Calculations on the (10-10) surface of Y3PSe2 (P-3m1, trigonal) (13.8 Å film) with r2SCAN+D3(BJ) yield a work function of 3.4 eV. Calculations on the (010) surface of Ag5In2Sn2 (P-1, triclinic) (20.3 Å film) with HSE yield a work function of 4.0 eV. With r²SCAN, we obtain for the (10-10) surface of Mg2B (P-3m1) (ending in MgB over MgB) a work function of 3.8 eV. With GGA-PBEsol, we obtain for the (110) surface of CsFe2Se3 (Cmcm, orthorhombic) (22.1 Å film) a work function of 3.3 eV. With GGA-PBEsol, we obtain for the (100) surface of TiAl6 (C2/m, monoclinic) (9.5 Å film) a work function of 4.0 eV. Calculations on the (310) surface of Ti4NbC4 (I4/m, tetragonal) with r²SCAN yield a work function of 4.0 eV. With HSE, we obtain for the (100) surface of HfTaC2 (P4/nmm, tetragonal) (8.0 Å film) a work function of 3.6 eV. Calculations on the (010) surface of Cu3Nb(PO4)4 (Pm, monoclinic) (2 O termination above CuNbP2O4) with r²SCAN yield a work function of 6.7 eV.